formula	space group	functional	result
YBaSe₂F	P4/mmm, #123	CAM-B3LYP	unit cell volume 137.0 Å³; number of atoms in the cell 5
Sr₃B₆O₁₃H₂	P-1, #2	r²SCAN	unit cell volume 500.6 Å³; number of formula units Z 2; volume per atom 10.43 Å³
TlAg₈	I4/mmm, #139	r²SCAN	unit cell volume 326.1 Å³; number of atoms in the cell 18
AlGaN₂	P3m1, #156	PBE+D3(BJ)	unit cell volume (4 atoms) 44.93 Å³; volume per atom 11.23 Å³
Ni4Nb2O9	Pbcn	r2SCAN+U	unit cell volume 636.0 Å³; number of formula units Z 4
Ta₆CsTe₁₂	P-1, #2	r2SCAN+rVV10	unit cell volume 642.0 Å³; number of formula units Z 1
GaZr₂Y	Cmcm, #63	r2SCAN+SOC	unit cell volume (Z = 4) 379.1 Å³
BiAu₃	Pmmn, #59	PET-OMat-S (machine-learned potential)	unit cell volume 171.4 Å³; number of formula units Z 2